DFT results

| Formula | Space group | Functional | Result |
|---|---|---|---|
| InBNP | P3m1, No. 156 | rSCAN | unit cell volume (4 atoms) 55.21 Å³ |
| ScLiIn2 | P4/mmm | r²SCAN | unit cell volume (4 atoms) 84.34 Å³ |
| HfVSeTe$_{3}$ | Pm, No. 6 | r2SCAN+rVV10 | cell volume (6 atoms) 161.6 Å³; volume per atom 26.94 Å³ |
| BaCaOsH$_{6}$ | F$\bar{4}$3m, No. 216 | r²SCAN | conventional cell volume 456.1 Å³; number of formula units Z 4 |